Calculated properties

Crystal; Symmetry; Method; Result
AgCo₂Sn; Pmm2, No. 25; DFT (PBE); "cell volume 123.2 Å³; number of atoms in the cell 8; volume per atom 15.40 Å³"
Yb₂Ni₁₂P₇; P6̄, No. 174; PBE0; "cell volume 252.8 Å³; number of atoms in the cell 21"
Fe₂PdPt₆; C2/m, No. 12; DFT (PBEsol); "cell volume 258.2 Å³; number of formula units Z 2; volume per atom 14.35 Å³"
Nb₂Pd₃Be₁₂Ga₂; R3̄m, No. 166; r2SCAN meta-GGA; cell volume (hexagonal axes, 57 atoms) 639.0 Å³
Fe2Ir; P4/nmm; r2SCAN meta-GGA; "cell volume 156.4 Å³; number of atoms in the cell 12"
SrAg₂PuF₈; Pmmm, No. 47; r2SCAN+U; "cell volume 185.5 Å³; number of formula units Z 1"
GaIn₄As₃P₂; R3m, No. 160; r2SCAN meta-GGA; "cell volume (hexagonal axes) 788.0 Å³; number of formula units Z 3; volume per atom 26.27 Å³"
La₄SbAs₂Te; P2/m, No. 10; r2SCAN+SOC; "cell volume 257.0 Å³; number of atoms in the cell 8"